MS-B86bl run on Zr3Ga (space group Pm-3n) finished: cell volume V = 166.2 Å³, number of atoms in the cell = 8, volume per atom = 20.78 Å³
PET-MAD-S 1.6 (machine-learned potential) run on AlSb (space group F-43m) finished: unit-cell volume = 236.5 Å³, number of formula units Z = 4
MACE-MPA-0 (machine-learned potential) run on NaSbO2 (space group C2/c) finished: cell volume (16 atoms) = 257.2 Å³
DFT-r2SCAN run on FeSi-type rhenium monosilicide finished: unit cell volume (8 atoms) = 108.5 Å³
MS2 run on In3BP4 (space group P-43m, cubic) finished: unit cell volume (Z = 1) = 170.7 Å³
DFT-PBEsol run on Pd7Fe (space group Fm-3m, cubic) finished: unit cell volume = 457.9 Å³, number of atoms in the cell = 32
DFT-PBEsol run on NaHCl2 (space group C2/m, monoclinic) finished: unit cell volume = 183.6 Å³, number of formula units Z = 2
DFT-HSE06 run on SnSrTeO6 (space group P312, trigonal) finished: cell volume (9 atoms) = 131.4 Å³, volume per atom = 14.60 Å³
DFT-PBE run on PtPuLi (space group P63/mmc, hexagonal) finished: cell volume V (Z = 2) = 115.6 Å³, volume per atom = 19.27 Å³
PET-MAD-S 1.6+D3(BJ) (machine-learned potential) run on YScIn2N4 (space group P4mm) finished: conventional cell volume = 101.5 Å³, number of formula units Z = 1, volume per atom = 12.69 Å³
DFT-r2SCAN run on MnNiAl2 (space group I4/mmm) finished: unit cell volume = 101.9 Å³, number of formula units Z = 2, volume per atom = 12.74 Å³
TPSS run on HfAlC2 (space group P4/mmm) finished: unit cell volume (Z = 1) = 45.98 Å³, volume per atom = 11.50 Å³